DFT results

formula & symmetry & method & remark & result \\
\hline
ordered ZrAgAl0.75Ga0.25 & Imm2, #44 & DFT-r2SCAN & - & mass density 7.073 g cm⁻³; average nearest-neighbor distance 2.739 angstrom; lattice parameter along the a axis 4.503 angstrom; unit cell dimension b 12.66 angstrom; c-axis lattice parameter 7.800 angstrom; mean nearest-neighbour (NN) distance of aluminum for a coordination number of 3 2.597 angstrom \\
Fe2Pd & Fd-3m & DFT-r2SCAN & - & mass density 9.27 g cm⁻³; energy relative to competing phases 65 meV atom⁻¹; cohesion energy 4.49 eV atom⁻¹; density of states at the Fermi level 0.48 per eV per atom \\
GaRu2La5 & I4/mcm, #140 & DFT-r2SCAN & - & mass density 7.24 g cm⁻³ \\
Fe3BaCsO6 & P2_1, #4 & r²SCAN+U & - & mass density 4.21 g cm⁻³ \\
amorphous silicon zinc oxide (Si0.68Zn0.32O1.68) & - & r²SCAN+rVV10 & a learned potential made the glass & ρ 2.963 g cm⁻³; elastic modulus 62.047 GPa; cation coordination number (mean) 3.964; mean bond distance 1.730 angstrom; E_form -2.610 eV atom⁻¹ \\
RaAu2F12 & P-4m2 & r²SCAN+rVV10 & elastically unstable & mass density 5.41 g cm⁻³ \\
FeAgZn & P4/nmm & DFT-r2SCAN & - & mass density 8.88 g cm⁻³ \\
Sn2NbSiS6 & P-1 & r²SCAN+rVV10 & - & mass density 3.75 g cm⁻³; energy relative to competing phases 49 meV atom⁻¹; cohesion energy 4.47 eV atom⁻¹ \\
Zr2Gd2N3 & C2/m, #12 & DFT-r2SCAN & - & mass density 8.05 g cm⁻³; energy relative to competing phases 41 meV atom⁻¹; cohesion energy 6.43 eV atom⁻¹; density of states at the Fermi level 0.28 per eV per atom \\
Al3Ag2Ni & P3m1, #156 & DFT-r2SCAN & - & mass density 6.472 g cm⁻³; average nearest-neighbor distance 2.643 angstrom; lattice parameter along the a axis 2.853 angstrom; c-axis lattice parameter 12.93 angstrom; average distance from the Al site to its first coordination shell 2.776 angstrom \\
ordered Tl2SiTe2.5Se0.5 & P-1, #2 & r²SCAN+rVV10 & - & mass density 6.92 g cm⁻³; energy relative to competing phases 8 meV atom⁻¹; cohesion energy 3.16 eV atom⁻¹ \\
Ta4Sr3O12 & Im-3, #204 & DFT-r2SCAN & - & mass density 7.68 g cm⁻³; energy relative to competing phases 26 meV atom⁻¹; cohesion energy 6.98 eV atom⁻¹; density of states at the Fermi level 0.18 per eV per atom \\